{"compound": "FeIrPt2", "space_group": "Fm-3m, No. 225", "method": "GGA-PBE", "remark": "another spin order may be lower", "total spin moment [μB/formula unit]": 3.21}
{"compound": "HgIn2NpCl6", "space_group": "R3, No. 146", "method": "r²SCAN+rVV10", "magnetic moment [μB per formula unit]": 3.0}
{"compound": "AcBiOTe2", "space_group": "R-3m, No. 166", "method": "r²SCAN+rVV10", "net moment [μB/formula unit]": 0.00}
{"compound": "V2Pt2S6TeSe", "space_group": "Cm, No. 8", "method": "DFT-LDA", "remark": "another spin order may be lower", "total magnetic moment [μB per formula unit]": 1.84}